DFT results

| Compound | Symmetry | Case | Method | Remark | Result |
|---|---|---|---|---|---|
| 2H-MoSe2 | - | F incorporated on the Se sublattice, growth conditions most conducive to defect formation | r2SCAN+rVV10 with HSE06 band edges | The perfect crystal gains by a distortion that a defect or a carrier set off in another calculation, so it is probably unstable at 0 K, and these numbers are for the undistorted form | ΔE_f(q = +1) with the Fermi energy at the VBM 0.86 eV; ΔE_f(q = 0) with the Fermi energy at the VBM 1.49 eV; ΔE_f(q = -1) with the Fermi energy at the VBM 2.92 eV |
| β-BeO | - | Cu interstitial, growth conditions most conducive to defect formation | r2SCAN with HSE06 band edges | further charges may be stable | ΔE_f(q = +2) with the Fermi energy at the VBM -0.98 eV; ΔE_f(q = +1) with the Fermi energy at the VBM 1.77 eV; ΔE_f(q = 0) with the Fermi energy at the VBM 9.15 eV; ΔE_f(q = -1) with the Fermi energy at the VBM 15.58 eV |
| BeZn4S5 | I-4m2 | S self-interstitial, growth conditions most conducive to defect formation | r2SCAN with HSE06 band edges | - | ΔE_f(q = +2) with the Fermi energy at the VBM 1.10 eV; ΔE_f(q = +1) with the Fermi energy at the VBM 1.53 eV; ΔE_f(q = 0) with the Fermi energy at the VBM 2.64 eV; ΔE_f(q = -1) with the Fermi energy at the VBM 5.76 eV; ΔE_f(q = -2) with the Fermi energy at the VBM 9.02 eV |
| CuBi2SbO6 | P21/c | Bi on the Cu site, growth conditions most conducive to defect formation | r2SCAN with HSE06 band edges | further charges may be stable | ΔE_f(q = +2) with the Fermi energy at the VBM -1.20 eV; ΔE_f(q = +1) with the Fermi energy at the VBM 0.62 eV; ΔE_f(q = 0) with the Fermi energy at the VBM 2.29 eV |